Simulation summary

DD-r2SCANH+SOC run on Tl3NbS4 (space group I-43m) finished: computed direct band gap = 3.300 eV [measured: optical gap = 2.5 eV (optical transmittance edge)]
r2SCAN+D3(BJ) run on C16H11ClO (space group P1), +2.25% uniaxial strain along [010] finished: computed direct band gap = 2.415 eV
rev-vdW-DF2 run on Ag3TeF (space group R3) finished: computed direct band gap = 0.842 eV
PBE0 run on InAsS4 (space group I-4) finished: computed direct band gap = 4.103 eV
HSE06 run on TlZnSbBr6 (space group P312), on the lattice of TlCdSbBr6 finished: computed direct band gap = 3.458 eV, hole effective mass (harmonic mean over directions) = 3.210 m_e
DSH run on Ga2CO (space group I-42d) finished: computed direct band gap = 3.146 eV
GLLB-SC run on ordered Ge0.5Si0.5O2 (space group Fdd2), +3% uniaxial strain along [001] finished: computed direct band gap = 7.690 eV
PBEsol run on Zn6S3Se2Te (space group R3m), +1.5% shear strain between [0001] and [1-100] finished: computed direct band gap = 0.232 eV